First-principles data

[r2SCAN meta-GGA] Al4W3 (I4/mmm): unit cell volume = 213.8 Å³, number of atoms in the cell = 14
[r2SCAN meta-GGA] TiZrC (F-43m): cell volume (48 atoms) = 745.4 Å³
[r2SCAN meta-GGA] Al5CuO8 (F-43m): unit cell volume (Z = 4) = 515.7 Å³
[rigid-ion Morse (force field)] hexagonal GeO2: unit cell volume = 149.6 Å³, number of atoms in the cell = 9
[MACE-MPA-0 (machine-learned potential)] Sc3C2Ge (P63/mmc): conventional cell volume (12 atoms) = 184.9 Å³
[DFT (PBE)] AlScIn2O6 (P-6m2): volume of the conventional unit cell = 123.3 Å³, number of formula units Z = 1
[DFT-LDA] In5P3As2 (Imm2): cell volume (20 atoms) = 519.1 Å³
[r2SCAN meta-GGA] GaNi3Mn (C2/c): volume of the conventional unit cell = 232.2 Å³, number of formula units Z = 4
[RPBE] HfZrTi2O8 (Pm): unit cell volume = 137.4 Å³, number of formula units Z = 1
[r2SCAN+rVV10] Ni2Ru3Mo (Amm2): unit cell volume = 154.0 Å³, number of atoms in the cell = 12
[r2SCAN meta-GGA] Ga3RhYGe (I4mm): cell volume V (24 atoms) = 440.4 Å³, volume per atom = 18.35 Å³
[r2SCAN+rVV10] Mo2SnS5Se (Cm): cell volume V = 374.4 Å³, number of formula units Z = 2
[PET-OMat-S (machine-learned potential)] NiCu3 (R-3m): cell volume V (hexagonal axes) = 137.5 Å³, number of atoms in the cell = 12
[r2SCAN meta-GGA] Pb2SnSe3 (P-3m1): unit cell volume = 172.5 Å³, number of atoms in the cell = 6
[r2SCAN meta-GGA] MgAl (Pm-3m): unit cell volume = 37.83 Å³, number of formula units Z = 1, volume per atom = 18.91 Å³
[DFT (PBEsol)] PtRh (R-3m): conventional cell volume (hexagonal axes, 6 atoms) = 85.57 Å³